γ-BaAlF5 [P21] was studied in r2SCAN (remark: signs depend on the cell's orientation), where its lattice contribution to the linear electro-optic coefficient r12 equals 1.72 pm/V, its lattice contribution to the linear electro-optic coefficient r61 equals 1.29 pm/V, its lattice contribution to the linear electro-optic coefficient r32 equals -0.76 pm/V, its lattice contribution to the linear electro-optic coefficient r22 equals 0.02 pm/V, its lattice contribution to the linear electro-optic coefficient r43 equals 0.25 pm/V and its lattice contribution to the linear electro-optic coefficient r63 equals 0.09 pm/V.
Within r²SCAN and r²SCAN+rVV10, YAsS₃ [No. 40] (remark: signs depend on the cell's orientation) is found to have a lattice contribution to the linear electro-optic coefficient r42 of 6.02 pm/V, a lattice contribution to the linear electro-optic coefficient r23 of 5.93 pm/V, a lattice contribution to the linear electro-optic coefficient r33 of 5.49 pm/V, a lattice contribution to the linear electro-optic coefficient r51 of -0.15 pm/V and a lattice contribution to the linear electro-optic coefficient r13 of -0.29 pm/V.
ZnSe [R3m] was studied in r2SCAN (remark: signs depend on the cell's orientation), where its lattice contribution to the linear electro-optic coefficient r33 equals -0.27 pm/V, its lattice contribution to the linear electro-optic coefficient r13 equals 0.16 pm/V, its lattice contribution to the linear electro-optic coefficient r51 equals 0.15 pm/V and its lattice contribution to the linear electro-optic coefficient r22 equals 0.06 pm/V.
wurtzite CdTe [P63mc] was studied in r²SCAN and r²SCAN+rVV10 (remark: signs depend on the cell's orientation), where its lattice contribution to the linear electro-optic coefficient r33 equals -0.87 pm/V, its lattice contribution to the linear electro-optic coefficient r13 equals 0.61 pm/V and its lattice contribution to the linear electro-optic coefficient r51 equals 0.46 pm/V.
ZnCdS₂ [No. 26] was studied in r2SCAN (remark: signs depend on the cell's orientation), where its lattice contribution to the linear electro-optic coefficient r33 equals -0.87 pm/V, its lattice contribution to the linear electro-optic coefficient r23 equals 0.58 pm/V, its lattice contribution to the linear electro-optic coefficient r42 equals 0.41 pm/V, its lattice contribution to the linear electro-optic coefficient r51 equals 0.53 pm/V and its lattice contribution to the linear electro-optic coefficient r13 equals 0.41 pm/V.
SrWN3 [P1] was studied in r2SCAN (remark: signs depend on the cell's orientation), where its lattice contribution to the linear electro-optic coefficient r11 equals -9.87 pm/V, its lattice contribution to the linear electro-optic coefficient r33 equals 6.45 pm/V, its lattice contribution to the linear electro-optic coefficient r13 equals 2.94 pm/V, its lattice contribution to the linear electro-optic coefficient r51 equals 1.92 pm/V, its lattice contribution to the linear electro-optic coefficient r32 equals 2.57 pm/V and its lattice contribution to the linear electro-optic coefficient r53 equals 0.22 pm/V.
Within r2SCAN, Ag₃SI [No. 146] (remark: signs depend on the cell's orientation) is found to have a lattice contribution to the linear electro-optic coefficient r11 of 2.90 pm/V, a lattice contribution to the linear electro-optic coefficient r33 of 0.93 pm/V, a lattice contribution to the linear electro-optic coefficient r51 of 1.07 pm/V, a lattice contribution to the linear electro-optic coefficient r22 of 0.86 pm/V, a lattice contribution to the linear electro-optic coefficient r13 of -0.14 pm/V and a lattice contribution to the linear electro-optic coefficient r41 of 0.31 pm/V.
Within r2SCAN, Al₃Sr₃Ge₂SbO₁₄ [No. 150] (remark: signs depend on the cell's orientation) is found to have a lattice contribution to the linear electro-optic coefficient r11 of 0.72 pm/V and a lattice contribution to the linear electro-optic coefficient r41 of 0.20 pm/V.
Within r2SCAN, TiRb₂Si₆O₁₅ [No. 9] (remark: signs depend on the cell's orientation) is found to have a lattice contribution to the linear electro-optic coefficient r11 of -0.54 pm/V, a lattice contribution to the linear electro-optic coefficient r21 of -0.51 pm/V, a lattice contribution to the linear electro-optic coefficient r51 of 0.34 pm/V, a lattice contribution to the linear electro-optic coefficient r31 of -0.26 pm/V, a lattice contribution to the linear electro-optic coefficient r23 of 0.23 pm/V and a lattice contribution to the linear electro-optic coefficient r62 of 0.21 pm/V.
Within r²SCAN and r²SCAN+rVV10, Sb2TeS2 [R3m] (remark: signs depend on the cell's orientation) is found to have a lattice contribution to the linear electro-optic coefficient r51 of -15.3 pm/V, a lattice contribution to the linear electro-optic coefficient r22 of -4.68 pm/V, a lattice contribution to the linear electro-optic coefficient r33 of -6.94 pm/V and a lattice contribution to the linear electro-optic coefficient r13 of 0.62 pm/V.
BeZnSi₂N₄ [No. 82] was studied in r2SCAN (remark: signs depend on the cell's orientation), where its lattice contribution to the linear electro-optic coefficient r13 equals -0.12 pm/V, its lattice contribution to the linear electro-optic coefficient r41 equals 0.39 pm/V, its lattice contribution to the linear electro-optic coefficient r63 equals 0.41 pm/V and its lattice contribution to the linear electro-optic coefficient r51 equals -0.06 pm/V.
Within r2SCAN, AlInCa₂S₅ [No. 36] (remark: signs depend on the cell's orientation) is found to have a lattice contribution to the linear electro-optic coefficient r23 of 2.77 pm/V, a lattice contribution to the linear electro-optic coefficient r13 of 0.84 pm/V, a lattice contribution to the linear electro-optic coefficient r33 of 0.65 pm/V, a lattice contribution to the linear electro-optic coefficient r51 of -0.23 pm/V and a lattice contribution to the linear electro-optic coefficient r42 of 0.12 pm/V.
AlPt₂Ti₂Sb [No. 122] was studied in r2SCAN (remark: signs depend on the cell's orientation), where its lattice contribution to the linear electro-optic coefficient r63 equals 0.53 pm/V and its lattice contribution to the linear electro-optic coefficient r41 equals 0.49 pm/V.
Hf2TiPd4Sb4 [I-42m] was studied in r2SCAN (remark: signs depend on the cell's orientation), where its lattice contribution to the linear electro-optic coefficient r41 equals -0.57 pm/V and its lattice contribution to the linear electro-optic coefficient r63 equals -0.54 pm/V.
Within r2SCAN, BeCd₄S₅ [No. 82] (remark: signs depend on the cell's orientation) is found to have a lattice contribution to the linear electro-optic coefficient r41 of -0.77 pm/V, a lattice contribution to the linear electro-optic coefficient r63 of -0.64 pm/V, a lattice contribution to the linear electro-optic coefficient r51 of -0.55 pm/V and a lattice contribution to the linear electro-optic coefficient r13 of -0.53 pm/V.
inverse spinel SnZn₂O₄ [No. 91] was studied in r2SCAN (remark: signs depend on the cell's orientation), where its lattice contribution to the linear electro-optic coefficient r41 equals 0.05 pm/V.
Within r²SCAN and r²SCAN+rVV10, MgSb₂F₁₂ [No. 5] (remark: signs depend on the cell's orientation) is found to have a lattice contribution to the linear electro-optic coefficient r12 of 0.12 pm/V, a lattice contribution to the linear electro-optic coefficient r22 of -0.10 pm/V, a lattice contribution to the linear electro-optic coefficient r41 of 0.07 pm/V, a lattice contribution to the linear electro-optic coefficient r61 of 0.05 pm/V, a lattice contribution to the linear electro-optic coefficient r52 of -0.05 pm/V and a lattice contribution to the linear electro-optic coefficient r43 of -0.03 pm/V.
Within r2SCAN, Ni₄TiZr₂Sb₄ [No. 121] (remark: signs depend on the cell's orientation) is found to have a lattice contribution to the linear electro-optic coefficient r41 of -0.44 pm/V and a lattice contribution to the linear electro-optic coefficient r63 of -0.46 pm/V.
Within r2SCAN, Ag2AlBS4 [I-4] (remark: signs depend on the cell's orientation) is found to have a lattice contribution to the linear electro-optic coefficient r41 of -0.91 pm/V, a lattice contribution to the linear electro-optic coefficient r63 of -0.69 pm/V, a lattice contribution to the linear electro-optic coefficient r51 of 0.07 pm/V and a lattice contribution to the linear electro-optic coefficient r13 of 0.04 pm/V.
Within r2SCAN, K₃Ta₃O₁₂B₂ [No. 189] (remark: signs depend on the cell's orientation) is found to have a lattice contribution to the linear electro-optic coefficient r11 of -0.62 pm/V.
Within r2SCAN, GeS₂ [No. 122] (remark: signs depend on the cell's orientation) is found to have a lattice contribution to the linear electro-optic coefficient r41 of -1.10 pm/V and a lattice contribution to the linear electro-optic coefficient r63 of -0.74 pm/V.
Ga₅CuS₈ [No. 111] was studied in r2SCAN (remark: signs depend on the cell's orientation), where its lattice contribution to the linear electro-optic coefficient r41 equals 0.74 pm/V and its lattice contribution to the linear electro-optic coefficient r63 equals -0.05 pm/V.
Within r²SCAN and r²SCAN+rVV10, tetragonal AgTmTe₂ (remark: signs depend on the cell's orientation) is found to have a lattice contribution to the linear electro-optic coefficient r41 of 1.02 pm/V and a lattice contribution to the linear electro-optic coefficient r63 of 0.07 pm/V.
AuPS₂ [No. 6] was studied in r²SCAN and r²SCAN+rVV10 (remark: signs depend on the cell's orientation), where its lattice contribution to the linear electro-optic coefficient r42 equals -3.59 pm/V, its lattice contribution to the linear electro-optic coefficient r31 equals -0.37 pm/V, its lattice contribution to the linear electro-optic coefficient r53 equals -0.03 pm/V, its lattice contribution to the linear electro-optic coefficient r11 equals 0.31 pm/V, its lattice contribution to the linear electro-optic coefficient r23 equals -0.14 pm/V and its lattice contribution to the linear electro-optic coefficient r62 equals -0.33 pm/V.
Within r²SCAN and r²SCAN+rVV10, KPrSiS4 [P21] (remark: signs depend on the cell's orientation) is found to have a lattice contribution to the linear electro-optic coefficient r32 of 0.86 pm/V, a lattice contribution to the linear electro-optic coefficient r12 of 0.95 pm/V, a lattice contribution to the linear electro-optic coefficient r52 of -0.63 pm/V, a lattice contribution to the linear electro-optic coefficient r22 of -0.24 pm/V, a lattice contribution to the linear electro-optic coefficient r43 of 0.07 pm/V and a lattice contribution to the linear electro-optic coefficient r61 of -0.04 pm/V.
Within r2SCAN, LiHSeO₃ [No. 19] (remark: signs depend on the cell's orientation) is found to have a lattice contribution to the linear electro-optic coefficient r63 of 0.85 pm/V, a lattice contribution to the linear electro-optic coefficient r41 of 0.66 pm/V and a lattice contribution to the linear electro-optic coefficient r52 of 0.10 pm/V.
Zn₄P₆N₁₂Te [No. 217] was studied in r2SCAN (remark: signs depend on the cell's orientation), where its lattice contribution to the linear electro-optic coefficient r41 equals -0.13 pm/V.
BiMg₂BaSb [No. 156] was studied in r²SCAN and r²SCAN+rVV10 (remark: signs depend on the cell's orientation), where its lattice contribution to the linear electro-optic coefficient r33 equals 0.06 pm/V, its lattice contribution to the linear electro-optic coefficient r13 equals -0.54 pm/V, its lattice contribution to the linear electro-optic coefficient r22 equals -0.03 pm/V and its lattice contribution to the linear electro-optic coefficient r51 equals 0.01 pm/V.
Within r2SCAN, In7RhGeO8 [F-43m] (remark: signs depend on the cell's orientation) is found to have a lattice contribution to the linear electro-optic coefficient r41 of -1.37 pm/V.